Computed values

Compound & Symmetry & Case & Theory & Remark & Result \\
\hline
RbCa2BO3Br2 & R32, No. 155 & - & DFT-r2SCAN & - & density 2.403 g/cm³; mean distance to the nearest neighbour 2.118 Å; lattice constant a 5.236 Å; lattice constant c 33.55 Å; mean distance from the Ca site to its 3 nearest neighbours 2.220 Å \\
Ca6VN5 & P63/mcm & - & DFT-r2SCAN & - & mean phonon frequency (Ca) 208 cm-1; mean phonon frequency (V) 320 cm-1; mean phonon frequency (N) 397 cm-1 \\
ScCrS3 & P6_322, No. 182 & - & DFT-r2SCAN & - & largest altermagnetic splitting 0.22 eV; mean altermagnetic splitting 0.041 eV; lead of the best altermagnetic order over the best other 1.2 meV per magnetic atom \\
Ag5Zn2Al4 & C2/m, No. 12 & - & DFT-r2SCAN & - & volume 16.5 Å³/atom \\
Sc2CO & R-3m, No. 166 & - & DFT-r2SCAN & - & reflectance (450 nm) 33 %; reflectance (550 nm) 34 %; reflectance (633 nm) 33 %; reflectance (650 nm) 33 % \\
Li2Fe(HPO4)(PO4) & P21 & - & DFT-HSE06 & - & sizes of the largest moments within atomic spheres (Fe) 4.09 μB \\
AgGaI3Br & P1, No. 1 & - & r2SCAN+rVV10 & - & nearest neighbours (Ga–Br) 2.36 Å; nearest neighbours (Ga–I) 2.56 Å; nearest neighbours (Ag–Br) 2.74 Å \\
TaS2/monolayer phosphorene junction & - & - & r2SCAN+rVV10 & - & unrelaxed work of separation 0.331 J/m²; spacing 3.327 Å; work function of the contact 6.105 eV; change of vacuum level on adding the sheet -0.815 eV \\
Rb3LiZn2F9 & P-3m1, No. 164 & - & DFT-r2SCAN & - & magnetic moment 0.07 μB/atom \\
VWTe4 & Cm, No. 8 & - & r2SCAN+rVV10 & - & magnetic moment 0.00 μB/atom \\
tetragonal GeO2(100) on a rock-salt LiF(100) substrate, fit 2 & - & - & r2SCAN+rVV10 & - & work of separation 0.390 J/m²; shortest distance across 2.08 Å; interface dipole 0.144 eV \\
HoBi2O4Cl & P4/mmm, No. 123 & - & DFT-r2SCAN & - & highest polar longitudinal frequency 555 cm-1 \\
Sn3Si2C3 & Fmm2, No. 42 & - & DFT-r2SCAN & - & volume 17.6 Å³/atom \\
barium zinc oxide & P3_121, No. 152 & K(Ba), in the growth that favours it most & r2SCAN with HSE06 band edges & further charges may be stable & formation energy with Fermi level at valence band top (charge +1) 2.07 eV; formation energy with Fermi level at valence band top (charge 0) 1.21 eV; formation energy with Fermi level at valence band top (charge -1) 1.84 eV \\
K2MgS2(010) surface & Ibam, No. 72 & - & DFT-r2SCAN & - & surface ionization energy 4.05 eV \\
Ti2Sn2PtS10 & P-3m1 & - & r2SCAN+rVV10 & - & lowest optical phonon at the zone centre (negative if imaginary) 15.54 cm⁻¹ \\